| Formula | Space group | Method | Remark | Result |
|---|---|---|---|---|
| Nb3Ge2 | P4/mbm | r2SCAN | - | cell volume V 167.3 Å³; number of atoms in the cell 10 |
| (H3O)GeCl3 | R3 | r2SCAN+D4 | - | cell volume V (hexagonal axes, Z = 3) 469.9 Å³; volume per atom 19.58 Å³ |
| Ga6N3P2As | P3m1 | PET-OMat-S (machine-learned potential) | - | cell volume V (Z = 1) 197.6 Å³ |
| thortveitite-type In2Ge2O7 | C2/m | PET-OMat-S (machine-learned potential) | - | cell volume V 296.8 Å³; number of atoms in the cell 22 |
| TiVW2N2 | C222_1 | PBE | - | cell volume V 280.0 Å³; number of formula units Z 4 |
| Rb3Sc2AlSb3H3 | R3 | PET-MAD-S 1.6+D3(BJ) (machine-learned potential) | - | cell volume V (hexagonal axes) 1032 Å³; number of atoms in the cell 36; volume per atom 28.67 Å³ |
| La4SiAs2Se | P2/m | r2SCAN+rVV10 | - | cell volume V (Z = 1) 235.0 Å³ |
| In8Ga16AsN23 | Pm | HSE06 | - | cell volume V 620.6 Å³; number of formula units Z 1; volume per atom 12.93 Å³ |
| BaAgCl6 | C2/m | r2SCAN | - | cell volume V 418.2 Å³; number of atoms in the cell 16; volume per atom 26.14 Å³ |
| NaCa4(BO3)3 | Pm | r2SCAN | - | cell volume V 774.5 Å³; number of atoms in the cell 68 |
| CsHgAs3O6 | R3 | PBEsol | - | cell volume V (hexagonal axes, 33 atoms) 658.8 Å³ |
| SrO4 | C2/c | MACE-MPA-0 (machine-learned potential) | doubtful: it relaxed to a cell whose proportions differ from the given one's by over 8% | cell volume V 259.6 Å³; number of atoms in the cell 20; volume per atom 12.98 Å³ |
| Pd4CuInGe | P4/mmm | r2SCAN | - | cell volume V (Z = 1) 110.0 Å³ |
| Ti4Ru5Al | P4/mmm | PBEsol | - | cell volume V (Z = 1) 139.6 Å³ |
| K4PbP2 | R-3m | PBEsol | - | cell volume V (hexagonal axes) 777.0 Å³; number of formula units Z 3 |
| Ba2PbWO6 | Fm-3m | r2SCAN | - | cell volume V (Z = 4) 655.2 Å³ |
| InAl2P2Sb | P3m1 | PBEsol | - | cell volume V 146.9 Å³; number of atoms in the cell 6; volume per atom 24.48 Å³ |
| La4CuO7 | C2/m | MACE-MPA-0 (machine-learned potential) | - | cell volume V (24 atoms) 370.7 Å³ |
| Ga3AlN4 | Pmc2_1 | PET-OMAD-S+D3(BJ) (machine-learned potential) | - | cell volume V 175.3 Å³; number of formula units Z 2 |
| CuNiF4 | Cmmm | r2SCAN+U | - | cell volume V 133.4 Å³; number of atoms in the cell 12 |
| NaLuMgMoO6 | P2_1 | r2SCAN | - | cell volume V 223.2 Å³; number of formula units Z 2 |
| Cu5AlO4 | P1 | r2SCAN | - | cell volume V 851.2 Å³; number of formula units Z 8; volume per atom 10.64 Å³ |
| Mn4AlF15 | C2/c | r2SCAN+U | - | cell volume V 972.8 Å³; number of formula units Z 4; volume per atom 12.16 Å³ |
| CsCuHfSe3 | Cmcm | r2SCAN+rVV10 | - | cell volume V 624.5 Å³; number of atoms in the cell 24 |
| Eu3Fe2C6 | P6_3/m | PBE+U | - | cell volume V 305.1 Å³; number of formula units Z 2 |
| YB2C2 | P4/mbm | r2SCAN | - | cell volume V (10 atoms) 102.2 Å³; volume per atom 10.22 Å³ |
| SnGeCO | R3m | PBEsol | - | cell volume V (hexagonal axes) 175.1 Å³; number of formula units Z 3 |
| C15 ZrZn2 | - | revPBE | - | cell volume V (Z = 8) 414.0 Å³; volume per atom 17.25 Å³ |
| SnC8Si | P1 | PBEsol | - | cell volume V 81.42 Å³; number of formula units Z 1 |
| Cs2HgSe2 | Pbam | revPBE+D3 | - | cell volume V (Z = 2) 414.7 Å³ |
| Ca2Hf3ZrC4O2 | Pmma | r2SCAN | - | cell volume V 312.2 Å³; number of formula units Z 2 |
| K4HClBr2 | P2/m | LDA | - | cell volume V (8 atoms) 228.1 Å³ |